First-principles data

CaPt2B2C (I4/mmm) by DFT (r2SCAN) => resistivity times mean free path along worst axis 30.0 ×10⁻¹⁶ Ω m²
Sr2La4Sn3O2 (I4/mmm) by DFT (r2SCAN) => resistivity times mean free path along worst axis 297 ×10⁻¹⁶ Ω m²
Y3Sc2Cu3 (Immm) by DFT (r2SCAN) => resistivity times mean free path along worst axis 22.8 ×10⁻¹⁶ Ω m²
V2RhIr9 (P4/mmm) by DFT (r2SCAN) => resistivity times mean free path along worst axis 13.9 ×10⁻¹⁶ Ω m²
Ca2Pd4GaAl3 (P-4m2) by DFT (r2SCAN) => resistivity times mean free path along worst axis 22.7 ×10⁻¹⁶ Ω m²
Y5Te (P4/mmm) by DFT (r2SCAN) => resistivity times mean free path along worst axis 40.9 ×10⁻¹⁶ Ω m²
La3AsN (C2/m) by r²SCAN+rVV10 => resistivity times mean free path along worst axis 86.5 ×10⁻¹⁶ Ω m²
Ir2FeAl (P4/mmm) by DFT (r2SCAN) => resistivity times mean free path along worst axis 31.9 ×10⁻¹⁶ Ω m², spin polarisation of current 22 %
Ba3Au2Zn (P4/mmm) by DFT (r2SCAN) => resistivity times mean free path along worst axis 16.8 ×10⁻¹⁶ Ω m²
Rh2TaGe (I4/mmm) by DFT (r2SCAN) => resistivity times mean free path along worst axis 13.4 ×10⁻¹⁶ Ω m²
SrCa2Ag3 (P4/mmm) by DFT (r2SCAN) => resistivity times mean free path along worst axis 12.5 ×10⁻¹⁶ Ω m²
Cu2Au8Zn3 (Cmmm) by DFT (r2SCAN) => resistivity times mean free path along worst axis 13.4 ×10⁻¹⁶ Ω m²
Ti2Ta6V (C2/m) by DFT (r2SCAN) => resistivity times mean free path along worst axis 12.4 ×10⁻¹⁶ Ω m²
CoRh3Sb4 (Pm) by DFT (r2SCAN) => resistivity times mean free path along worst axis 30.5 ×10⁻¹⁶ Ω m²
LaMg3Ni2 (C2/m) by DFT (r2SCAN) => resistivity times mean free path along worst axis 22.1 ×10⁻¹⁶ Ω m²
V2Mo5 (C2/m) by DFT (r2SCAN) => resistivity times mean free path along worst axis 8.42 ×10⁻¹⁶ Ω m²